First-principles data

Q: What does r2SCAN, harmonic give for orthorhombic Ag2GeS3 (Cmc21) (element: Ag)?
A: The lowest zone-center optical phonon frequency from r2SCAN (imaginary modes shown as negative) is 26 1/cm, the highest Γ-point phonon frequency without LO-TO splitting (r2SCAN) is 415 1/cm, the lowest r2SCAN vibrational frequency among modes that double the unit cell (negative for an imaginary mode) is 17 1/cm, the r2SCAN most negative phonon frequency (0 if no imaginary modes) is 0 1/cm, the highest frequency in the r²SCAN phonon dispersion is 441 1/cm and the mean vibrational frequency from the r²SCAN functional is 178 1/cm.

Q: What does r2SCAN+rVV10, harmonic give for orthorhombic Na2N (Immm)?
A: The lowest zone-center optical phonon frequency from r2SCAN (imaginary modes shown as negative) is -201 1/cm, the highest Γ-point phonon frequency without LO-TO splitting (r2SCAN) is 2185 1/cm, the lowest r2SCAN vibrational frequency among modes that double the unit cell (negative for an imaginary mode) is -303 1/cm, the largest imaginary phonon frequency from dispersion-corrected r2SCAN (given as negative, 0 if none) is -303 1/cm and the highest frequency in the r²SCAN phonon dispersion is 2186 1/cm.